SrNd2Os3Si9 (Cm) | DFT (r2SCAN) (remark: 4f moments left out) | net moment: 0.00 μB per atom
Ni(H2PO4)2·2H2O (P21/c) | r2SCAN+U+rVV10 | net moment: 0.00 μB per atom
Sr₂Cr(CO₃)F₅ (P2₁/c) | r2SCAN+U | net moment: 0.25 μB per atom
Fe7Al8 (P4/mmm) | DFT (PBEsol) | net moment: 0.34 μB per atom
CrVHfN₃ (P3m1) | PBEsol+SOC | net moment: 0.38 μB per atom
sodium chromium disulfide (P-3m1) | DFT (PBEsol) | net moment: 0.75 μB per atom
TiAu₅ (Cmmm), at 10 GPa | HSEsol | net moment: 0.19 μB per atom
Li2MnN2 (P-3m1) | DFT (r2SCAN) | net moment: 0.00 μB per atom